Calculated properties

DFT (r2SCAN) predicts that cubic gallia (Ga2O3) (Ia-3, no. 206) has a unit cell volume (80 atoms) of 795.2 Å³.
DFT (r2SCAN) predicts that tetragonal KCsSe (P4_2/mmc, no. 131) has a conventional cell volume of 268.1 Å³, a number of atoms in the cell of 6 and a volume per atom of 44.69 Å³.
MACE-MPA-0 (machine-learned potential) predicts that monoclinic sodium zinc orthosilicate (Na2ZnSiO4) (Pc, no. 7) has a conventional cell volume (16 atoms) of 210.0 Å³.
DFT (PBEsol) gives monoclinic EuCa3Ge2As4 (Cm, no. 8) a cell volume of 476.9 Å³ and a number of atoms in the cell of 20.
GFN1-xTB (tight binding) predicts that rhombohedral SnGe (R-3m, no. 166) has a conventional cell volume (hexagonal axes) of 343.8 Å³ and a number of formula units Z of 6.
DFT (r2SCAN) gives MoAlGe (P3212) a unit cell volume (Z = 3) of 134.3 Å³ and a volume per atom of 14.92 Å³.
DFT (PBE) predicts that orthorhombic WZrN2 (Imm2, no. 44) has a unit cell volume of 89.89 Å³ and a number of atoms in the cell of 8.
hybrid DFT (HSE06) predicts that triclinic MoBi14O24 (P1, no. 1) has a volume of the conventional unit cell of 680.9 Å³ and a number of formula units Z of 1.
DFT (r2SCAN) predicts that tetragonal ThLa4P3S2 (I4/mmm, no. 139) has a volume of the conventional unit cell (Z = 2) of 527.0 Å³.
DFT (r2SCAN) predicts that monoclinic CuFeO5As (C2/c, no. 15) has a unit cell volume (32 atoms) of 367.0 Å³.
DFT (PBEsol) predicts that rhombohedral Al4AgCo2 (R3m, no. 160) has a unit cell volume (hexagonal axes, 21 atoms) of 292.2 Å³.
DFT (r2SCAN) predicts that rhombohedral HoLi3O3 (R-3c, no. 167) has a cell volume V (hexagonal axes, Z = 6) of 428.8 Å³.
PET-OMat-S (machine-learned potential) predicts that orthorhombic dinickel silicide has a unit cell volume (Z = 4) of 131.4 Å³ and a volume per atom of 10.95 Å³.
PET-OMat-S (machine-learned potential) predicts that rhombohedral Sn2NiBa (R-3m, no. 166) has a cell volume V (hexagonal axes, Z = 3) of 331.3 Å³ and a volume per atom of 27.61 Å³.
r2SCAN+rVV10 predicts that monoclinic SbTe3 (C2, no. 5) has a cell volume V of 522.1 Å³, a number of formula units Z of 4 and a volume per atom of 32.63 Å³.
PET-MAD-S 1.6 (machine-learned potential) predicts that rhombohedral titanium monoaluminide (TiAl) (R-3m, no. 166) has a volume of the unit cell (hexagonal axes) of 98.59 Å³ and a number of formula units Z of 3.
DFT (PBEsol) gives cubic InHgSc2 (Fm-3m, no. 225) a conventional cell volume of 340.9 Å³ and a number of formula units Z of 4.
DFT (r2SCAN) predicts that monoclinic Mo2V2C3 (C2/m, no. 12) has a unit cell volume (Z = 2) of 148.6 Å³.
DFT (r2SCAN) gives orthorhombic AlCd2PN4 (Pmn2_1, no. 31) a cell volume V (16 atoms) of 192.8 Å³.
r2SCAN+rVV10 gives triclinic InCsSb3As (P1, no. 1) a unit cell volume (6 atoms) of 227.2 Å³ and a volume per atom of 37.86 Å³.
DFT (PBEsol) predicts that VMoN2 (P-3m1) has a unit cell volume (Z = 1) of 36.37 Å³ and a volume per atom of 9.092 Å³.
DFT (r2SCAN) predicts that MoCrP4 (Cm) has a conventional cell volume (Z = 2) of 163.5 Å³.
r2SCAN+SOC gives monoclinic AlGaIn3Sb5 (Cm, no. 8) a unit-cell volume (20 atoms) of 652.6 Å³.
DFT (r2SCAN) gives Sr4MgRu3O12 (Im-3m) a cell volume of 487.6 Å³ and a number of atoms in the cell of 40.